Simulation summary

r²SCAN gives Ca₈Y (space group No. 139) a unit cell volume (Z = 2) of 751.1 Å³.
PET-OMat-S (machine-learned potential) gives molybdenum (space group No. 191) a volume of the unit cell of 48.14 Å³ and a number of atoms in the cell of 3.
r²SCAN+D3(BJ) gives Hf₂ZrSn₂S₁₀ (space group No. 164) a volume of the conventional unit cell (15 atoms) of 338.9 Å³.
PET-OMat-S (machine-learned potential) predicts that Mn₇In₂O₆ (space group No. 12) has a cell volume V (30 atoms) of 464.0 Å³.
MACE-MPA-0 (machine-learned potential) gives BaPdSi₃ (space group No. 107) a conventional cell volume of 202.3 Å³ and a number of formula units Z of 2.
HSE predicts that CsRhS2 (space group Immm) has a unit cell volume (16 atoms) of 476.0 Å³ and a volume per atom of 29.75 Å³.
PET-OMAD-S (machine-learned potential) gives Ca₂PdAl₃ (space group No. 194) a volume of the unit cell (Z = 2) of 236.0 Å³ and a volume per atom of 19.67 Å³.
GGA-PBEsol gives Ag₂Zn₂In₂Se₃S₃ (space group No. 1) (remark: doubtful: it relaxed to a cell whose proportions differ from the given one's by over 8%) a unit cell volume of 285.2 Å³, a number of atoms in the cell of 12 and a volume per atom of 23.77 Å³.